1. CsRb2PaCl8 [P2/m]: r2SCAN+rVV10 minimum protactinium–chlorine bond distance d_min 2.55 Å, minimum rubidium–chlorine bond distance d_min 3.08 Å, minimum cesium–chlorine bond distance d_min 3.44 Å